Computed values

- aluminum antimonide (AlSb) in Cmcm: PET-OMAD-S (machine-learned potential) (remark: doubtful: it relaxed to a cell whose proportions differ from the given one's by over 8%) unit-cell volume 185.1 Å³, number of atoms in the cell 8
- Mn2Ni9Pd in P4/mmm: DFT (r2SCAN) unit-cell volume (Z = 1) 136.7 Å³
- Sc6SnSiO2 in Fm-3m: DFT (r2SCAN) volume of the conventional unit cell 667.8 Å³, number of atoms in the cell 40
- CdMg3O4 in P-4m2: PET-OMat-S (machine-learned potential) unit-cell volume 106.8 Å³, number of atoms in the cell 8
- C4H5BrAtN3 in P-1: rVV10 cell volume (Z = 2) 398.3 Å³
- SrHgAsBr in Pmm2: DFT-PBE unit cell volume 131.2 Å³, number of atoms in the cell 4
- PbMgSeTe in P2/m: DFT (r2SCAN) volume of the unit cell (8 atoms) 223.0 Å³
- GaAl2P3 in P3m1: GFN1-xTB (tight binding) cell volume V 130.6 Å³, number of atoms in the cell 6